Calculated properties

Task: estimate the DFT (PBEsol) result for Mn7NiN2 (P4/mmm) (remark: doubtful).
Answer: cell volume (Z = 1) 102.9 Å³